Calculated properties

Formula  Symmetry  System  Functional  Result  measured
LaYCo4P4  P4/mmm  -  DFT (r2SCAN)  shear modulus 84.4 GPa; Young's modulus 209 GPa; Poisson ratio 0.24; density 6.58 g/cm³; hydrostatic bulk modulus 129 GPa; universal anisotropy index 0.66  -
Pd2SnTe3  P-3m1  -  r2SCAN+rVV10  interband ε2 (0.5 eV) 105; interband ε2 (0.75 eV) 53; interband ε2 (1 eV) 44; interband ε2 (1.25 eV) 40; interband ε2 (1.5 eV) 36; interband ε2 (2 eV) 22  -
Zr2Be17  R-3m, No. 166  -  DFT (r2SCAN)  states at the Fermi level per eV per atom of its element (Zr 4d) 0.47  -
Sc4RuTe  P21/m, No. 11  -  DFT (r2SCAN)  permittivity at 633 nm (ε1) 4.1; permittivity at 633 nm (ε2) 15  -
ZrNbSi2  P21/m  -  PET-OMat-S (machine-learned potential)  lowest optical phonon at the zone centre (negative if imaginary) 146.7 cm⁻¹  -
ordered Mg0.5Cd0.5Te  R3m, No. 160  Cd antisite on the Te site, position 3a, x/a = 0, y/b = 0, z/c = 0.88  r2SCAN+rVV10 with HSE06 band edges  unpaired electrons (charge +2) 0.00; unpaired electrons (charge +1) 1; unpaired electrons (charge 0) 0.00; unpaired electrons (charge -1) 1  -
WMoSiGe3  Cm, No. 8  -  DFT (r2SCAN)  formation energy -0.1 eV per atom  -
Ti5Pt3  P63/mcm, No. 193  -  DFT-PBEsol  bulk modulus 178 GPa  -
Sr2NiPt4Ge3  P-4m2, No. 115  -  DFT (r2SCAN)  states at the Fermi level per eV per atom of its element (Sr 4d) 0.35; states at the Fermi level per eV per atom of its element (Ni 3d) 0.90; states at the Fermi level per eV per atom of its element (Pt 5d) 0.37; states at the Fermi level per eV per atom of its element (Ge 4s) 0.044; states at the Fermi level per eV per atom of its element (Ge 4p) 0.49  -
Ru2MnAl  Fm-3m, No. 225  -  DFT (r2SCAN)  interband ε2 (0.5 eV) 39; interband ε2 (0.75 eV) 53; interband ε2 (1 eV) 55; interband ε2 (1.25 eV) 43; interband ε2 (1.5 eV) 35; interband ε2 (2 eV) 30  -
MnV2Se4  C2/m, No. 12  -  DFT (r2SCAN)  mean Bader charge (Mn) 1.17 e; mean Bader charge (V) 1.36 e; mean Bader charge (Se) -0.97 e  -
HfTi2MnCo8  R3m, No. 160  -  r2SCAN + spin-orbit coupling  orbital moments (spins along c, Hf) -0.020 μB  -
La6MoO12  R-3, No. 148  at a temperature of 600 K  DFT (r2SCAN)  lattice thermal conductivity 1.8 W/(m K); isotopically pure lattice thermal conductivity 1.8 W/(m K); lattice thermal conductivity in 100 nm grains 1.6 W/(m K); lattice thermal diffusivity 0.75 mm²/s; isochoric heat capacity 2.46 MJ/(m³ K); heat capacity weighted anharmonic linewidth percent of frequency 7.4  -
CaAlGe  P-6m2, No. 187  -  DFT (r2SCAN)  colour CIELAB (L*) 69; colour CIELAB (a*) -7; colour CIELAB (b*) -4; colour CIELAB (C*) 8  -
Ca2NbN3  C2/c  -  hybrid DFT (HSE06)  calculated band gap 1.9 eV  -
LaZn5Al7  Imm2, No. 44  -  DFT (r2SCAN)  field gradient Vzz (La) 1.02 ×10²¹ V/m²; field gradient's asymmetry (La) 0.77; quadrupole coupling size (La) 5.09 MHz; highest NQR line (La) 1.02 MHz  -
MgAlF5  C2/c, No. 15  -  DFT (r2SCAN)  calculated band gap 8.0 eV  -
RuPd3Pt12  P4/mmm, No. 123  -  DFT (r2SCAN)  magnetic moment 0.3 μB per atom  -
Zr2MnFe3  R-3m, No. 166  -  DFT (r2SCAN)  resistivity times mean free path along worst axis 24.1 ×10⁻¹⁶ Ω m²; spin polarisation of current 36 %  -
Sr3Ga3Ge2SbO14  P321  at 300 K  DFT (r2SCAN)  lattice thermal conductivity (a) 1.6 W/(m K); lattice thermal conductivity (b) 1.6 W/(m K); lattice thermal conductivity (c) 2.4 W/(m K)  -
L12 ScPt3  Pm-3m, No. 221  -  PBE+D3  lattice constant a 3.958 Å  a = 3.958 Å (ordered Cu3Au type)
YSbBr6  C2, No. 5  -  r2SCAN+rVV10  energy above hull 9 meV/atom; cohesive energy 3.39 eV/atom; density 4.20 g/cm³; formation energy with spin-orbit coupling -1.380 eV/atom  -
AgTe2S  Cm, No. 8  -  r2SCAN+rVV10  width of hyperbolic range 0.10 eV; mean interband ε2 from 800 to 2500 nm 24  -
ordered Mg0.5Cd0.5F2  I41md, No. 109  -  DFT-PBEsol  static dielectric constant 7  -